DFT results

According to r2SCAN, CuSi$_2$P$_3$ (Cc, no. 9) has a vib. entropy (50 K) of 7.2 J/(mol K), a vib. entropy (100 K) of 30.0 J/(mol K), a vib. entropy (200 K) of 82.8 J/(mol K), a vib. entropy (298 K) of 127.2 J/(mol K), a vib. entropy (600 K) of 220.8 J/(mol K) and a vib. entropy (1000 K) of 295.2 J/(mol K).
At the r2SCAN+rVV10 level, chalcopyrite InAlAs2 (I-42d) shows a vib. entropy (50 K) of 16.4 J/(mol K), a vib. entropy (100 K) of 45.2 J/(mol K), a vib. entropy (200 K) of 94.4 J/(mol K), a vib. entropy (298 K) of 129.2 J/(mol K), a vib. entropy (600 K) of 195.6 J/(mol K) and a vib. entropy (1000 K) of 246.0 J/(mol K).
According to r2SCAN, Ta$_2$Ir$_2$InSb (I$\bar{4}$2d, no. 122) has a C$_V$,m at 50 K of 44.4 J/(mol K), a C$_V$,m at 100 K of 101.4 J/(mol K), a C$_V$,m at 200 K of 135.0 J/(mol K), a C$_V$,m at 298 K of 142.8 J/(mol K), a C$_V$,m at 600 K of 147.6 J/(mol K) and a C$_V$,m at 1000 K of 148.8 J/(mol K).
According to harmonic phonons (r2SCAN+U, with PBEsol+U's Born charges), TiO (P63/mmc) has an imaginary soft-mode frequency from r2SCAN with a Hubbard U correction (most negative value, 0 if none) of 0 cm^-1, a highest r2SCAN+U phonon frequency of 660 cm^-1, a mean phonon wavenumber at the r²SCAN+U level of 352 cm^-1, a ratio of upper to lower edge of the lowest phonon band gap (r2SCAN+U, 1 if no gap) of 1, a zero-point energy (r2SCAN+U) of 65.5 meV per atom and a phonon entropy at 298 K calculated with r²SCAN+U of 32.0 J/(mol K). In the lab, TiO (α) shows a standard entropy of 35 J/(mol K) (298 K).
According to r2SCAN, Y2Pd5Ge2 (P4/mmm) has a formation energy relative to the convex hull of 12 meV per atom, a cohesive energy of the solid of 4.93 eV/atom, a N(E$_F$) of 0.32 per eV per atom, a Sommerfeld constant without mass enhancement of 6.75 mJ/(mol K²) and a D$_{calc}$ of 8.92 g/cc.
According to a learned potential, harmonic, on a structure that the potential relaxed and DFT didn't, Na$_3$B$_7$O$_{12}$ (F$\bar{4}$3c, no. 219) has a first phononic band gap edge ratio from a machine-learned interatomic potential (upper/lower, 1 when there is no gap) of 1.04, a MLIP zero-point energy E$_{ZPE}$ of 118.4 meV per atom and a vibrational entropy at 298 K from a machine-learning potential of 275 J/(mol K).
At the r2SCAN+rVV10 level, Ag$_2$VF$_8$ (C2/m, no. 12) shows a formation energy relative to the convex hull of 41 meV per atom, a cohesive energy of the solid of 3.87 eV/atom, a N(E$_F$) of 0.12 per eV per atom, a Sommerfeld constant without mass enhancement of 3.0 mJ/(mol K²) and a D$_{calc}$ of 4.77 g/cc.
At the r2SCAN level, Pt5Sn2 (P4/mmm) shows a formation energy relative to the convex hull of 34 meV per atom, a cohesive energy of the solid of 5.38 eV/atom, a N(E$_F$) of 0.18 per eV per atom, a Sommerfeld constant without mass enhancement of 3.01 mJ/(mol K²), a D$_{calc}$ of 16.39 g/cc and a spin-orbit-corrected formation energy per atom of -0.341 eV/atom.
At the r2SCAN level, Ba4SrPa3O12 (Im-3m) shows a formation energy relative to the convex hull of 44 meV per atom, a cohesive energy of the solid of 6.62 eV/atom, a N(E$_F$) of 0.66 per eV per atom, a Sommerfeld constant without mass enhancement of 31.2 mJ/(mol K²), a D$_{calc}$ of 7.00 g/cc and a spin-orbit-corrected formation energy per atom of -3.476 eV/atom.
At the r2SCAN level, FeIr$_2$ (Cm, no. 8) shows a formation energy relative to the convex hull of 36 meV per atom, a cohesive energy of the solid of 6.41 eV/atom, a N(E$_F$) of 0.70 per eV per atom, a Sommerfeld constant without mass enhancement of 4.95 mJ/(mol K²), a D$_{calc}$ of 17.87 g/cc and a spin-orbit-corrected formation energy per atom of -0.110 eV/atom.
At the r2SCAN level, Y$_6$In$_2$O (Fm$\bar{3}$m, no. 225) shows a formation energy relative to the convex hull of 57 meV per atom, a cohesive energy of the solid of 4.59 eV/atom, a N(E$_F$) of 0.69 per eV per atom, a Sommerfeld constant without mass enhancement of 14.67 mJ/(mol K²) and a D$_{calc}$ of 5.67 g/cc.
According to r2SCAN, Ta3NbRu2 (Cmmm) has a formation energy relative to the convex hull of 0.0 meV per atom, a cohesive energy of the solid of 7.51 eV/atom, a N(E$_F$) of 0.36 per eV per atom, a Sommerfeld constant without mass enhancement of 5.10 mJ/(mol K²), a D$_{calc}$ of 14.22 g/cc and a spin-orbit-corrected formation energy per atom of -0.374 eV/atom.
At the PBEsol+DMFT level, W$_3$MoCu$_2$Al$_{10}$ (P4/mmm, no. 123) (+1% biaxial strain in the (001) plane) shows a Sommerfeld coefficient γ of 4.45 mJ/(mol K²).
According to r2SCAN, NiPdPtCu (P4mm, no. 99) has a formation energy relative to the convex hull of 30 meV per atom, a cohesive energy of the solid of 4.68 eV/atom, a N(E$_F$) of 0.76 per eV per atom, a Sommerfeld constant without mass enhancement of 7.12 mJ/(mol K²), a D$_{calc}$ of 13.32 g/cc and a spin-orbit-corrected formation energy per atom of -0.092 eV/atom.
At the PBEsol+DMFT level, TaW$_4$MoN$_6$ (P$\bar{6}$m2, no. 187) (-1.5% biaxial strain in the (11-20) plane) shows a Sommerfeld coefficient γ of 14.12 mJ/(mol K²).
According to r2SCAN, Ti$_4$In$_3$Al (P4/mmm, no. 123) has a formation energy relative to the convex hull of 5 meV per atom, a cohesive energy of the solid of 3.99 eV/atom, a N(E$_F$) of 0.62 per eV per atom, a Sommerfeld constant without mass enhancement of 11.76 mJ/(mol K²) and a D$_{calc}$ of 6.36 g/cc.